ZnAl2O4 spinel in No. 227, Mn dopant on a Zn site by r²SCAN with HSE06 band edges -> zero-phonon line (ZPL) for electron capture at q = +1 4.01 eV, lattice relaxation energy for electron capture by the +1 charge state 1.27 eV, average phonon energy for electron capture in charge state +1 85 meV, lower limit of the Huang-Rhys parameter for electron capture at q = +1 15.0, configuration-coordinate crossing-point barrier for electron capture by the +1 charge state 1.47 eV, luminescence band maximum for radiative capture of an electron by the defect with charge +1 2.73 eV
SrSnF6 in No. 225, vacancy on the F sublattice by r²SCAN with HSE06 band edges -> ZPL energy for hole capture by the 0 charge state 5.16 eV, d_FC (hole capture, initial charge state 0) 2.28 eV, mean phonon energy E_ph for capture of a hole by the 0 charge state 45 meV, HR factor S, lower limit (h⁺ capture, charge state 0) 50.9, classical activation energy for non-radiative capture of a hole by the defect with charge 0 0.91 eV, PL band maximum ħω_max for radiative capture of a VBM hole in charge state 0 2.88 eV
paralstonite BaCa(CO3)2, K dopant on a Ba site by r²SCAN with HSE06 band edges (remark: further charges may be stable) -> zero-phonon line (ZPL) for electron capture at q = 0 4.53 eV, lattice relaxation energy for electron capture by the 0 charge state 1.12 eV, average phonon energy for electron capture in charge state 0 71 meV, lower limit of the Huang-Rhys parameter for electron capture at q = 0 15.8, configuration-coordinate crossing-point barrier for electron capture by the 0 charge state 2.58 eV, luminescence band maximum for radiative capture of an electron by the defect with charge 0 3.41 eV
HfO2 in Pca21, interstitial Cu by HSE06 (remark: further charges may be stable) -> zero-phonon line (ZPL) for electron capture at q = +2 4.06 eV, lattice relaxation energy for electron capture by the +2 charge state 1.30 eV, luminescence band maximum for radiative capture of an electron by the defect with charge +2 2.77 eV, PL band width W(300 K) for electron capture by the +2 state 0.75 eV
orthorhombic SiP, vacancy on the P sublattice, 4a site at (0, 0.11, 0.35) by r²SCAN+rVV10 with HSE06 band edges -> zero-phonon line (ZPL) for electron capture at q = 0 1.14 eV, lattice relaxation energy for electron capture by the 0 charge state 0.18 eV, average phonon energy for electron capture in charge state 0 40 meV, lower limit of the Huang-Rhys parameter for electron capture at q = 0 4.6, configuration-coordinate crossing-point barrier for electron capture by the 0 charge state 1.26 eV, luminescence band maximum for radiative capture of an electron by the defect with charge 0 0.96 eV
LuBiO3 in No. 15, interstitial O by r²SCAN with HSE06 band edges -> zero-phonon line (ZPL) for electron capture at q = 0 2.08 eV, configuration-coordinate crossing-point barrier for electron capture by the 0 charge state 0.02 eV
BaGeTeO6 in No. 149, interstitial H atom by r²SCAN with HSE06 band edges -> ZPL energy for hole capture by the -1 charge state 3.94 eV, d_FC (hole capture, initial charge state -1) 1.36 eV, PL band maximum ħω_max for radiative capture of a VBM hole in charge state -1 2.58 eV, PL FWHM (300 K, hole capture, initial charge -1) 0.72 eV
DyPtSb in No. 216, N dopant on a Sb site by r²SCAN with HSE06 band edges -> zero-phonon line (ZPL) for electron capture at q = 0 0.58 eV, lattice relaxation energy for electron capture by the 0 charge state 0.08 eV, luminescence band maximum for radiative capture of an electron by the defect with charge 0 0.50 eV, PL band width W(300 K) for electron capture by the 0 state 0.15 eV
wurtzite AlN in P63mc, P on N's site by r²SCAN with HSE06 band edges -> zero-phonon line (ZPL) for electron capture at q = +1 4.43 eV, lattice relaxation energy for electron capture by the +1 charge state 0.70 eV, average phonon energy for electron capture in charge state +1 73 meV, lower limit of the Huang-Rhys parameter for electron capture at q = +1 9.5, configuration-coordinate crossing-point barrier for electron capture by the +1 charge state 4.97 eV, luminescence band maximum for radiative capture of an electron by the defect with charge +1 3.73 eV
Ga3AlP4 in P-43m, Fe on Ga's site by r²SCAN with HSE06 band edges -> zero-phonon line (ZPL) for electron capture at q = 0 1.25 eV, lattice relaxation energy for electron capture by the 0 charge state 0.11 eV, luminescence band maximum for radiative capture of an electron by the defect with charge 0 1.14 eV, PL band width W(300 K) for electron capture by the 0 state 0.18 eV
ReO3-type ScF3, Zn dopant on a Sc site by r²SCAN with HSE06 band edges -> zero-phonon line (ZPL) for electron capture at q = 0 5.63 eV, lattice relaxation energy for electron capture by the 0 charge state 1.68 eV, average phonon energy for electron capture in charge state 0 74 meV, lower limit of the Huang-Rhys parameter for electron capture at q = 0 22.7, configuration-coordinate crossing-point barrier for electron capture by the 0 charge state 2.32 eV, luminescence band maximum for radiative capture of an electron by the defect with charge 0 3.95 eV
Y2Mo4O15 in No. 14, Mg dopant on an Y site by r²SCAN with HSE06 band edges -> zero-phonon line (ZPL) for electron capture at q = 0 3.41 eV, lattice relaxation energy for electron capture by the 0 charge state 1.32 eV, average phonon energy for electron capture in charge state 0 70 meV, lower limit of the Huang-Rhys parameter for electron capture at q = 0 19.0, configuration-coordinate crossing-point barrier for electron capture by the 0 charge state 0.82 eV, luminescence band maximum for radiative capture of an electron by the defect with charge 0 2.09 eV
BaMgO2 in No. 129, vacancy on the O sublattice, 2a site at (0.75, 0.25, 0) by r²SCAN with HSE06 band edges (remark: further charges may be stable) -> ZPL energy for hole capture by the +1 charge state 2.92 eV, d_FC (hole capture, initial charge state +1) 1.11 eV, mean phonon energy E_ph for capture of a hole by the +1 charge state 55 meV, HR factor S, lower limit (h⁺ capture, charge state +1) 20.3, classical activation energy for non-radiative capture of a hole by the defect with charge +1 0.73 eV, PL band maximum ħω_max for radiative capture of a VBM hole in charge state +1 1.80 eV
YBiO4 in P2/c, interstitial O by r²SCAN with HSE06 band edges -> ZPL energy for hole capture by the 0 charge state 1.12 eV, d_FC (hole capture, initial charge state 0) 0.56 eV, classical activation energy for non-radiative capture of a hole by the defect with charge 0 0.14 eV, PL band maximum ħω_max for radiative capture of a VBM hole in charge state 0 0.56 eV
C10H6N2O4 in No. 2, vacancy on the N sublattice, crystallographic site 2i, (x, y, z) = (0.42, 0.03, 0.19) by r²SCAN+rVV10 with HSE06 band edges -> ZPL energy for hole capture by the -1 charge state 2.35 eV, d_FC (hole capture, initial charge state -1) 0.39 eV, mean phonon energy E_ph for capture of a hole by the -1 charge state 98 meV, classical activation energy for non-radiative capture of a hole by the defect with charge -1 2.46 eV, PL band maximum ħω_max for radiative capture of a VBM hole in charge state -1 1.96 eV, PL FWHM (300 K, hole capture, initial charge -1) 0.47 eV
MgCdTe2 in P-4m2, Te on Cd's site by r²SCAN+rVV10 with HSE06 band edges (remark: further charges may be stable) -> ZPL energy for hole capture by the -2 charge state 1.66 eV, d_FC (hole capture, initial charge state -2) 0.39 eV, mean phonon energy E_ph for capture of a hole by the -2 charge state 16 meV, HR factor S, lower limit (h⁺ capture, charge state -2) 24.5, classical activation energy for non-radiative capture of a hole by the defect with charge -2 1.02 eV, PL band maximum ħω_max for radiative capture of a VBM hole in charge state -2 1.27 eV